First-principles data

| Compound | Space group | Theory | Remark | Result |
|---|---|---|---|---|
| Ag3BiO4 | Aem2 | GGA-PBEsol | - | unit cell volume (Z = 4) 457.2 Å³; volume per atom 14.29 Å³ |
| RhCo$_6$Pt | P4/mmm, #123 | GGA-PBEsol | - | unit cell volume (Z = 1) 93.11 Å³ |
| KAuCl4 | C2/c | HSE | - | unit cell volume 716.8 Å³; number of formula units Z 4 |
| L12 PtPd$_3$ | - | GGA-PBE | - | unit cell volume 61.28 Å³; number of atoms in the cell 4 |
| Hf2Ti2Mn3Ir | Pmmm | r²SCAN | doubtful | unit cell volume (Z = 1) 119.9 Å³; volume per atom 14.99 Å³ |
| YClI$_2$ | C2/m, #12 | PET-OMat-S+D3(BJ) (machine-learned potential) | - | unit cell volume (16 atoms) 626.9 Å³ |
| Pb$_3$ZrHfTiO$_9$ | Pm, #6 | GGA-PBEsol | - | unit cell volume (15 atoms) 204.5 Å³; volume per atom 13.63 Å³ |
| La$_5$Sn$_3$Cl | P6$_3$/mcm, #193 | r²SCAN | - | unit cell volume 563.2 Å³; number of formula units Z 2 |
| Ru7Ni | Fm-3m | GGA-PBEsol | - | unit cell volume 417.8 Å³; number of atoms in the cell 32 |
| K3DyF6 | P-3m1 | r²SCAN | - | unit cell volume 171.2 Å³; number of atoms in the cell 10; volume per atom 17.12 Å³ |
| Cu2HgPbTe4 | I-42m | rev-vdW-DF2 | - | unit cell volume 502.7 Å³; number of atoms in the cell 16 |
| Pt$_2$AsTe | P$\bar{6}$m2, #187 | r²SCAN | - | unit cell volume 79.63 Å³; number of formula units Z 1 |
| Nb$_{16}$V$_{15}$IO$_{80}$ | Cm, #8 | r²SCAN | - | unit cell volume 3660 Å³; number of formula units Z 2; volume per atom 16.34 Å³ |
| cubic GaV$_4$S$_8$ | - | GGA-PBEsol | - | unit cell volume (52 atoms) 859.6 Å³; volume per atom 16.53 Å³ |
| BaHfS3 | P4mm | GGA-PBE | - | unit cell volume (Z = 1) 125.3 Å³ |
| HfZrTiTe$_6$ | P3m1, #156 | BEEF-vdW | - | unit cell volume 277.2 Å³; number of formula units Z 1 |